With r2SCAN meta-GGA, we obtain for tetragonal F6 Mn1 Pd1 Rb1 (I$\bar{4}$m2, tetragonal) a crystallographic density D$_x$ of 4.34 g/cm^3, an E$_{compound}$ − E$_{competing}$ phases of 66 meV/atom, an atomisation energy per atom of 3.91 eV per atom and a DOS at the Fermi level of 0.03 per eV per atom.

With r2SCAN meta-GGA, we obtain for monoclinic Co2 Y4 Zn3 (P2/m, monoclinic) a crystallographic density D$_x$ of 5.98 g/cm^3, an atomisation energy per atom of 3.62 eV per atom and a DOS at the Fermi level of 0.60 per eV per atom.

With r2SCAN meta-GGA, we obtain for tetragonal Co5 Fe2 Ti1 (P4/mmm, tetragonal) a crystallographic density D$_x$ of 8.03 g/cm^3, an E$_{compound}$ − E$_{competing}$ phases of 43 meV/atom, an atomisation energy per atom of 4.88 eV per atom and a DOS at the Fermi level of 0.86 per eV per atom.

Calculations on monoclinic I6 Pr1 Tl1 (P2/m, monoclinic) with r2SCAN+rVV10 yield a crystallographic density D$_x$ of 5.14 g/cm^3 and an E$_{compound}$ − E$_{competing}$ phases of 67 meV/atom.

With DFT (PBE), we obtain for monoclinic Hg1 La2 Mn1 O6 (P2$_1$/c, monoclinic) a crystallographic density D$_x$ of 7.63 g/cm^3, an E$_{compound}$ − E$_{competing}$ phases of 88 meV/atom and an atomisation energy per atom of 5.41 eV per atom.

Calculations on UNi4Si (Cmmm) (no spin) with r2SCAN meta-GGA yield a crystallographic density D$_x$ of 10.66 g/cm^3, an atomisation energy per atom of 5.20 eV per atom and a DOS at the Fermi level of 0.999 per eV per atom.

With r2SCAN meta-GGA, we obtain for tetragonal Cs1 H4 Pd2 (P4/mmm, tetragonal) a crystallographic density D$_x$ of 4.59 g/cm^3, an atomisation energy per atom of 2.69 eV per atom and a DOS at the Fermi level of 0.198 per eV per atom.

Calculations on monoclinic Bi1 K3 O4 (P2/c, monoclinic) with DFT (PBE) yield a crystallographic density D$_x$ of 4.47 g/cm^3, an E$_{compound}$ − E$_{competing}$ phases of 15 meV/atom and an atomisation energy per atom of 3.49 eV per atom.

With r2SCAN meta-GGA, we obtain for tetragonal lithium orthothiostannate (I$\bar{4}$2m, tetragonal) a crystallographic density D$_x$ of 2.37 g/cm^3, an E$_{compound}$ − E$_{competing}$ phases of 42 meV/atom and an atomisation energy per atom of 3.54 eV per atom. In experiments on Li4SnS4 (orthorhombic, Pnma), the density is 2.552 g/cm³ (X-ray density).

Calculations on orthorhombic B4 Ni1 Sc1 (Cmmm, orthorhombic) with r2SCAN meta-GGA yield a crystallographic density D$_x$ of 4.66 g/cm^3, an atomisation energy per atom of 6.18 eV per atom and a DOS at the Fermi level of 0.31 per eV per atom.

Calculations on rhombohedral Au3 K3 Sb2 (R$\bar{3}$m, rhombohedral) with r2SCAN meta-GGA yield a crystallographic density D$_x$ of 6.46 g/cm^3 and an atomisation energy per atom of 2.79 eV per atom.

With r2SCAN meta-GGA, we obtain for tetragonal B1 Pt7 Rh1 (I4mm, tetragonal) a crystallographic density D$_x$ of 18.88 g/cm^3, an atomisation energy per atom of 5.75 eV per atom and a DOS at the Fermi level of 1.12 per eV per atom.

Calculations on tetragonal Li1 Ni1 P1 (P4/nmm, tetragonal) with r2SCAN meta-GGA yield a crystallographic density D$_x$ of 4.03 g/cm^3, an atomisation energy per atom of 3.86 eV per atom and a DOS at the Fermi level of 0.65 per eV per atom.

With r2SCAN+rVV10, we obtain for hexagonal As1 Na1 Sr1 (P$\bar{6}$2m, hexagonal) a crystallographic density D$_x$ of 3.85 g/cm^3, an E$_{compound}$ − E$_{competing}$ phases of -78 meV/atom and an atomisation energy per atom of 3.12 eV per atom.

Calculations on tetragonal Cr1 F6 K1 Sr1 (I$\bar{4}$, tetragonal) with r2SCAN+U yield a crystallographic density D$_x$ of 3.76 g/cm^3 and an E$_{compound}$ − E$_{competing}$ phases of 38 meV/atom.

With r2SCAN+rVV10, we obtain for elpasolite-type K2NaGaF6 (Fm-3m) a crystallographic density D$_x$ of 3.48 g/cm^3, an E$_{compound}$ − E$_{competing}$ phases of -49 meV/atom and an atomisation energy per atom of 4.27 eV per atom.

Calculations on rhombohedral Ga8 Ni7 (R3, rhombohedral) with DFT (PBE) yield a crystallographic density D$_x$ of 8.02 g/cm^3, an E$_{compound}$ − E$_{competing}$ phases of 42 meV/atom, an atomisation energy per atom of 3.98 eV per atom and a DOS at the Fermi level of 0.42 per eV per atom.

Calculations on cubic Br6 Cs2 In1 Sc1 (Fm$\bar{3}$m, cubic) with r2SCAN+rVV10 yield a crystallographic density D$_x$ of 4.04 g/cm^3, an E$_{compound}$ − E$_{competing}$ phases of 39 meV/atom and an atomisation energy per atom of 3.51 eV per atom.

Calculations on orthorhombic O6 Sc2 Sr1 Th1 (Pmn2$_1$, orthorhombic) with r2SCAN meta-GGA yield a crystallographic density D$_x$ of 6.35 g/cm^3 and an atomisation energy per atom of 7.06 eV per atom.

With r2SCAN meta-GGA, we obtain for orthorhombic B1 Ru1 U1 (Pnma, orthorhombic) a crystallographic density D$_x$ of 13.20 g/cm^3, an E$_{compound}$ − E$_{competing}$ phases of 191 meV/atom, an atomisation energy per atom of 6.28 eV per atom and a DOS at the Fermi level of 0.64 per eV per atom.

Calculations on monoclinic F4 Na4 Ni1 O1 (Cm, monoclinic) with r2SCAN+U yield a crystallographic density D$_x$ of 3.51 g/cm^3.

With r2SCAN meta-GGA, we obtain for T′-lanthanum cuprate a crystallographic density D$_x$ of 6.69 g/cm^3, an E$_{compound}$ − E$_{competing}$ phases of -8 meV/atom and an atomisation energy per atom of 6.18 eV per atom. Measurements on La2CuO4 (Cmce) find a density of 7.03 g/cm³ (single crystal, annealed in N2).

Calculations on hexagonal potassium auride (P6$_3$/mmc, hexagonal) with r2SCAN+rVV10 yield a crystallographic density D$_x$ of 6.01 g/cm^3, an E$_{compound}$ − E$_{competing}$ phases of 12 meV/atom, an atomisation energy per atom of 2.63 eV per atom and a DOS at the Fermi level of 0.39 per eV per atom.

With r2SCAN meta-GGA, we obtain for tetragonal Ba1 In1 Mg3 (I4mm, tetragonal) a crystallographic density D$_x$ of 3.48 g/cm^3, an atomisation energy per atom of 2.12 eV per atom and a DOS at the Fermi level of 0.56 per eV per atom.